Calculated properties

When the (110) face of MoCo₂Al in Fm-3m, cubic (6.2 Å thin film) is calculated with PBEsol+DMFT, the coefficient of the T-linear term in the electronic heat capacity is 12.392 mJ/(mol K²).
We ran PBEsol+DMFT on ordered Zr₀.₅Ti₀.₅As in P-3m1, trigonal and found that its coefficient of the T-linear term in the electronic heat capacity is 3.230 mJ/(mol K²).
When ZrRhAl₂ in Cmcm, orthorhombic is calculated with PBEsol+DMFT, the coefficient of the T-linear term in the electronic heat capacity is 6.176 mJ/(mol K²).
We ran PBEsol+DMFT on the (010) face of CrRh₂ in Cmcm, orthorhombic (13.7 Å thin film) and found that its coefficient of the T-linear term in the electronic heat capacity is 22.599 mJ/(mol K²).
We ran PBEsol+DMFT on V₂Al in Fmmm, orthorhombic and found that its coefficient of the T-linear term in the electronic heat capacity is 7.083 mJ/(mol K²).
When VRh in P4/mmm, tetragonal is calculated with PBEsol+DMFT, the coefficient of the T-linear term in the electronic heat capacity is 7.272 mJ/(mol K²).
When Pd₃O₈ in R-3, rhombohedral (at the lattice parameters of Ni₃O₈) is calculated with PBEsol+DMFT, the coefficient of the T-linear term in the electronic heat capacity is 22.56 mJ/(mol K²).
We ran PBEsol+DMFT on CsCuF₅ in Immm, orthorhombic and found that its coefficient of the T-linear term in the electronic heat capacity is 2.632 mJ/(mol K²).
We ran PBEsol+DMFT on Ca₂CdCuO₄ in Cmmm, orthorhombic and found that its coefficient of the T-linear term in the electronic heat capacity is 1.792 mJ/(mol K²).
We ran PBEsol+DMFT on a (0001) film of Co₂Se₃ (film thickness ~10 Å) and found that its coefficient of the T-linear term in the electronic heat capacity is 13.015 mJ/(mol K²).
We ran PBEsol+DMFT on FeSn₂ in I4/mcm, tetragonal (sheared by +1.5% between the [100] and [001] axes) and found that its coefficient of the T-linear term in the electronic heat capacity is 43.26 mJ/(mol K²).
We ran PBEsol+DMFT on Mg₆NiPtPd₄ in I4/mmm, tetragonal and found that its coefficient of the T-linear term in the electronic heat capacity is 8.96 mJ/(mol K²).
We ran PBEsol+DMFT on Sc₂Ti₂Ir₃ in R-3m, rhombohedral and found that its coefficient of the T-linear term in the electronic heat capacity is 9.247 mJ/(mol K²).
When Pd2P in Fm-3m (on the lattice of Cu2P) is calculated with PBEsol+DMFT, the coefficient of the T-linear term in the electronic heat capacity is 3.849 mJ/(mol K²).
When NiAs-type VS in P6₃/mmc, hexagonal is calculated with PBEsol+DMFT, the coefficient of the T-linear term in the electronic heat capacity is 6.710 mJ/(mol K²).
When Ni₇Si in Fm-3m, cubic (uniaxially strained by -1.2% along [111]) is calculated with PBEsol+DMFT, the coefficient of the T-linear term in the electronic heat capacity is 64.848 mJ/(mol K²).